## triclinic K2Ni(H2P2O7)2·2H2O(100) surface [P-1, No. 2], top layer H (out of HO), then O (out of HO) and K, from the bulk band edges
r²SCAN+U results
surface ionization potential: 6.68 eV

## monoclinic yttrium oxyorthogermanate(10-1) surface [C2/c, No. 15], top layer O, then O and Y, from the bulk band edges
HSE06 results
surface ionization potential: 8.11 eV

## triclinic Y4Zr3O12(01-2) surface [P-1, No. 2], top layer 3 O, then O, from the bulk band edges
r2SCAN results
surface ionization potential: 6.64 eV

## monoclinic Ag2CdSnSeS3(11-2) surface [Cm, No. 8], top layer Se, then Sn, from the bulk band edges
r²SCAN+rVV10 results
surface ionization potential: 5.61 eV

## tetragonal TlGaF4(001) surface [I4/mcm, No. 140]
r2SCAN results
surface ionization potential: 6.59 eV

## monoclinic Na2CrO4·4H2O(001) surface [P2_1/c, No. 14], top layer a half-occupied layer of Na, then H, O, O, H, NaOH, O2H2, OH, H, H, 2 O, Cr, Cr, 2 O, H, H, OH, O2H2, NaOH, H, O, O, H, 2 Na and H, from the bulk band edges
HSE06 results
surface ionization potential: 7.35 eV

## tetragonal barium phosphide(001) surface [I-42d, No. 122], top layer 2 Ba, then 2 P, from the bulk band edges
HSE06 results
surface ionization potential: 2.97 eV

## orthorhombic Ba(OH)2·H2O(120) surface [Pmc2_1, No. 26], top layer H, then a half-occupied layer of O2H2, a half-occupied layer of O2H2, O, Ba, H and H, from the bulk band edges
r²SCAN+rVV10 results
surface ionization potential: 5.68 eV

## trigonal Mg2CdO3(10-11) surface [P-3m1, No. 164], top layer a half-occupied layer of O, then Cd, from the bulk band edges
r2SCAN results
surface ionization potential: 5.54 eV

## monoclinic ordered In0.75Ga0.25N(010) surface [Cm, No. 8]
r²SCAN+rVV10 results
surface ionization potential: 5.53 eV

## triclinic C14H28CoN2O12(100) surface [P-1, No. 2], top layer H, then C, from the bulk band edges
HSE06 results
surface ionization potential: 6.04 eV

## Tl2Cu2Hf3Se8 [C2/m], (001) surface, ending in Se over Hf and Se, from the bulk band edges
r²SCAN+rVV10 results
surface ionization potential: 5.38 eV

## monoclinic CaN2F2(10-2) surface [C2/m, No. 12], top layer NF, then Ca, from the bulk band edges
r²SCAN+rVV10 results
surface ionization potential: 8.64 eV